Computed values

[DFT-PBE] Fe₂PdAs [I4̄]: unit cell volume = 442.6 Å³, number of atoms in the cell = 32
[DFT (r2SCAN)] nickel monoaluminide [P6₃/mmc]: volume of the conventional unit cell = 55.24 Å³, number of formula units Z = 2
[DFT-PBEsol] Ti6In2O [P-3m1]: unit-cell volume = 141.4 Å³, number of formula units Z = 1
[DFT (r2SCAN)] BiCu₃O₆ [Cmmm]: conventional cell volume = 223.8 Å³, number of formula units Z = 2
[DFT (r2SCAN)] Mn₁₁Si₈ [Pnma]: unit cell volume = 950.0 Å³, number of atoms in the cell = 76, volume per atom = 12.50 Å³
[DFT-PBEsol] InGeGaTe3 [P3m1]: unit-cell volume (6 atoms) = 159.0 Å³
[DFT (r2SCAN)] ScAu₂NiB [P4/mmm]: volume of the conventional unit cell (Z = 1) = 75.42 Å³, volume per atom = 15.08 Å³
[hybrid DFT (HSE06)] Ni₂InSn [P6̄m2]: cell volume = 68.42 Å³, number of formula units Z = 1
[r²SCAN+rVV10] rock-salt stannous selenide: unit-cell volume (8 atoms) = 214.1 Å³
[DFT (r2SCAN)] Ba₃SrSb₂O₉ [P3̄m1]: cell volume V (Z = 1) = 229.8 Å³, volume per atom = 15.32 Å³
[DFT (r2SCAN)] Au₂RuO₅ [Pmma]: cell volume (16 atoms) = 232.8 Å³
[r²SCAN-L] TaNi2Cu [I4/mmm]: unit cell volume = 100.6 Å³, number of atoms in the cell = 8